Simulation summary

Hf in Ru | r²SCAN | change in stacking fault energy per unit solute concentration: -28.945 mJ/m² per at.% | γ_SFE (pure host metal): 702.062 mJ/m² | excess volume per solute atom: 6.282 Å^3